Simulation summary

TiSb2O5 in Imm2, no. 44 by r2SCAN+rVV10 -> magnetic moment per atom 0.00 μB per atom
BaPdF4 in I4/mcm, no. 140 by PBE -> formation energy -2.58 eV atom⁻¹
KCaPt4Si2 in P4/mmm by r²SCAN -> volume 22.4 Å³/atom
CdMnTe2 in Cm, no. 8, +1.5% [100]/[010] shear strain by vdW-DF2 -> largest on-site spin moment 4.428 μB, E_strain 0.314 meV/atom, shear stress 0.177 GPa